compound; space group; method; remark; result
CuGeSbI3; P-3m1, No. 164; r2SCAN meta-GGA; -; magnetic moment 0.00 μB per formula unit
CrVWO6; P42nm; r2SCAN+U; -; total spin moment 0.00 μB/formula unit
europium(II) sulfate; P2_1/m, No. 11; r2SCAN+rVV10; -; total magnetic moment per formula unit 7.00 μB
PrIrSi; P4/nmm, No. 129; DFT (PBEsol); other calculations of this phase find no net moment; net magnetisation 2.25 μB per formula unit